Calculated properties

LuMnO3 (space group P63cm); B3LYP; unit-cell volume: 367.2 Å³; number of atoms in the cell: 30
ZnIn2SnO6 (space group R3); r2SCAN+rVV10; unit-cell volume (hexagonal axes): 358.2 Å³; number of formula units Z: 3
CsKPdH2 (space group I4mm); r²SCAN; unit-cell volume: 246.5 Å³; number of formula units Z: 2
LaAg5 (space group F-43m, No. 216); r²SCAN; unit-cell volume (24 atoms): 491.3 Å³
SnGe3Se3Te (space group R3m); SevenNet-l3i5 (machine-learned potential); unit-cell volume (hexagonal axes): 629.1 Å³; number of atoms in the cell: 24; volume per atom: 26.21 Å³
cubic LaAlO3; GGA-PBEsol; unit-cell volume: 53.63 Å³; number of atoms in the cell: 5; volume per atom: 10.73 Å³
Ti4Co3Pd (space group C2/m, No. 12); r²SCAN (remark: doubtful); unit-cell volume (16 atoms): 224.8 Å³
FeCo2Al3 (space group P4/mmm, No. 123); r²SCAN; unit-cell volume (Z = 1): 70.56 Å³; volume per atom: 11.76 Å³
L12 Cu3Al (space group Pm-3m, No. 221); HSEsol+SOC; unit-cell volume: 48.28 Å³; number of formula units Z: 1
NaLi2AsBr6 (space group R-3, No. 148); PET-OMat-S (machine-learned potential); unit-cell volume (hexagonal axes): 846.7 Å³; number of formula units Z: 3
Mg2H2O3 (space group P-3m1, No. 164); rVV10; unit-cell volume (Z = 1): 60.70 Å³
Sc3AlGaN5 (space group Imm2, No. 44); HSE; unit-cell volume: 209.0 Å³; number of formula units Z: 2; volume per atom: 10.45 Å³
Ti3NiGa2 (space group P4/mmm, No. 123); r²SCAN; unit-cell volume: 88.50 Å³; number of formula units Z: 1
CsCu5Se3 (space group Pmma); r²SCAN; unit-cell volume (Z = 2): 371.1 Å³
Li2Na2SeTe (space group P4mm, No. 99); PET-OMat-S (machine-learned potential); unit-cell volume: 146.6 Å³; number of atoms in the cell: 6; volume per atom: 24.44 Å³
Ni2CuZn5 (space group I4/mmm, No. 139); r²SCAN; unit-cell volume: 196.5 Å³; number of formula units Z: 2; volume per atom: 12.28 Å³
Ni5Sn (space group R32, No. 155); MACE-MPA-0 (machine-learned potential); unit-cell volume (hexagonal axes): 220.5 Å³; number of formula units Z: 3
Fe5AgSe2 (space group Cmcm); r2SCAN+rVV10; unit-cell volume (Z = 8): 1075 Å³
Hf3ZrO8 (space group P-1, No. 2); r²SCAN; unit-cell volume: 266.6 Å³; number of formula units Z: 2
Al2B2N3As (space group P-6m2); rev-vdW-DF2; unit-cell volume (8 atoms): 125.9 Å³
V6PtGa (space group Pm-3, No. 200); LDA; unit-cell volume: 103.9 Å³; number of formula units Z: 1
La2NiN2 (space group I4/mmm); r²SCAN; unit-cell volume: 170.3 Å³; number of formula units Z: 2
Ni4Be3Si (space group R-3m, No. 166); r²SCAN; unit-cell volume (hexagonal axes, Z = 3): 223.7 Å³
Sc2Ni6Ga5 (space group Pm-3, No. 200); r²SCAN; unit-cell volume (39 atoms): 520.6 Å³
La4SnTe3 (space group Pm-3m, No. 221); r2SCAN+rVV10; unit-cell volume (8 atoms): 273.6 Å³
Zn(OH)2 (space group P-3m1); rev-vdW-DF2; unit-cell volume (5 atoms): 41.00 Å³
SnClBr3 (space group Cc, No. 9); HSE06+D3(BJ); unit-cell volume: 594.5 Å³; number of atoms in the cell: 20; volume per atom: 29.73 Å³
Ra2BiTaO6 (space group R-3, No. 148); HSE; unit-cell volume (hexagonal axes, 30 atoms): 486.3 Å³
CaThSb2 (space group P4/mmm, No. 123); r²SCAN; unit-cell volume (Z = 1): 130.7 Å³; volume per atom: 32.68 Å³
InTe (space group P-6m2); PBEsol+D3(BJ); unit-cell volume: 260.1 Å³; number of formula units Z: 4
LiAuTe (space group F-43m, No. 216); PET-MAD-S 1.6 (machine-learned potential); unit-cell volume: 269.6 Å³; number of atoms in the cell: 12; volume per atom: 22.47 Å³
SrHfMoO6 (space group F-43m, No. 216); PET-MAD-S 1.6 (machine-learned potential); unit-cell volume: 499.6 Å³; number of formula units Z: 4; volume per atom: 13.88 Å³